Calculated properties

Calculations on P6<sub>3</sub>mc ZnO(11-20) on top of P-4m2 AlInP<sub>2</sub>(112) [zincblende (110)] with r2SCAN+rVV10 yield a work of separation (WoS) of 1.20 J/m², a shortest nearest-neighbour distance across the interface of 1.68 Å and a dipole potential step across the interface of 0.0161 eV.
Calculations on R3m Sb<sub>2</sub>TeSe<sub>2</sub>(0001) on top of I4/mmm Ca<sub>2</sub>ZnN<sub>2</sub>(001) with r2SCAN+rVV10 yield a work of separation (WoS) of 0.58 J/m², a shortest nearest-neighbour distance across the interface of 3.26 Å and a dipole potential step across the interface of 2.04 eV.
With r2SCAN+rVV10, we obtain for P-3m1 BaMg<sub>2</sub>Sb<sub>2</sub>(0001) on top of P-3m1 HfSe<sub>2</sub>(0001) a work of separation (WoS) of 0.387 J/m², a shortest nearest-neighbour distance across the interface of 2.84 Å and a dipole potential step across the interface of -0.631 eV.
With r2SCAN+rVV10, we obtain for Ag(111) on WO3(001) (monoclinic tungsten trioxide structure) (remark: this method failed a lab check: a work of adhesion's change between two substrates) an interfacial cleavage energy of 0.66 J/m², a work of adhesion W<sub>ad</sub> (at most 2γ_metal) of 0.66 J/m² and a Young–Dupré contact angle of 118 deg.
With r2SCAN+rVV10, we obtain for P63/mmc Be(0001) on I4/mmm VNi3(112) a work of separation (WoS) of 4.58 J/m², a shortest nearest-neighbour distance across the interface of 2.09 Å and a work function difference (film minus the substrate) of 0.251 eV.
Calculations on a film of Cu(111) on W-terminated W<sub>2</sub>B(001) with r2SCAN+rVV10 yield an interfacial cleavage energy of 4.27 J/m², a work of adhesion W<sub>ad</sub> (at most 2γ_metal) of 3.71 J/m², a Young–Dupré contact angle of 0 deg and a vertical distance across the interface of 2.16 Å.
Calculations on I-42d ZnGeAs2(110) on P-4m2 AlGaAs2(112) [zincblende (110)], fit 2 with r2SCAN+rVV10 yield an interfacial separation energy per unit area of 1.72 J/m², a smallest atom-to-atom distance between the two slabs of 2.42 Å and a potential energy step across the interfacial dipole layer of 0.07 eV.
Calculations on I4/mmm Ba2SnO4(001) on Pm-3m RbMnF3(100) with r2SCAN+rVV10 yield a work of separation (WoS) of 1.87 J/m², a shortest nearest-neighbour distance across the interface of 1.98 Å and a dipole potential step across the interface of -1.45 eV.
With r2SCAN+rVV10, we obtain for P4/nmm SnO(001) on I-42d MgSiAs2(001) a work of separation (WoS) of 0.423 J/m², a shortest nearest-neighbour distance across the interface of 2.50 Å and a dipole potential step across the interface of -0.877 eV.
With r2SCAN+rVV10, we obtain for P63/mcm Hf5Si3(0001) on Fd-3m Ge(111) (remark: this method failed a lab check: work of separation) a work of separation (WoS) of 2.89 J/m².
With r2SCAN+rVV10, we obtain for Cmcm SnSe(010) on top of F-43m InP(100) a work of separation (WoS) of 0.563 J/m², a shortest nearest-neighbour distance across the interface of 2.81 Å and a dipole potential step across the interface of -0.299 eV.
With r2SCAN+rVV10, we obtain for R-3m Sb<sub>2</sub>Te<sub>3</sub>(0001) on top of P-3m1 Ge<sub>2</sub>As<sub>2</sub>Te<sub>5</sub>(0001) a work of separation (WoS) of 0.351 J/m², a shortest nearest-neighbour distance across the interface of 3.88 Å and a dipole potential step across the interface of -0.0898 eV.